Computed values

compound, space group, method, remark, result
SmNiSi₃, "Cmmm, orthorhombic", r²SCAN, 4f moments left out, total magnetic moment 0.00 μB per formula unit
C₁₈H₁₈N₈NiO₂, "P1̄, triclinic", r²SCAN+rVV10, -, net magnetic moment 2.00 μB/formula unit
Er₂CoGe₆, "Amm2, orthorhombic", r²SCAN+rVV10, 4f moments left out, total magnetic moment per formula unit 0.00 μB
RbHf8Nb3N12, P-6m2, r²SCAN, -, magnetic moment per formula unit 0.00 μB
Ga26SnN27, Fm-3m, r²SCANh, -, total magnetic moment 0.00 μB/formula unit
Hg₃BeTe₄, "P4̄3m, cubic", r²SCAN+rVV10, -, net magnetic moment 0.00 μB per formula unit
NaSrCdF₆, "P312, trigonal", r²SCAN, -, net moment per formula unit 1.00 μB
Hf₄Nb₈TlSi₁₂Sb₈Te₄, "Cm, monoclinic", r²SCAN+rVV10, -, net magnetic moment 0.00 μB/formula unit